Compound & Space group & Functional & Unscreened plasma energy of free electrons [eV] & Least unscreened plasma energy over polarisations [eV] & Lowest plasmon [eV] & Plasmonic quality −ε1/ε2 at 633 nm & Sunlight absorbed by an opaque piece [%] & Daylight through a 10 nm film [%] \\
\hline
Ca$_{5}$Au$_{4}$Bi & #123 & r2SCAN & 5.84 & 3.64 & 10.83 & 0.90 & 30 & 50 \\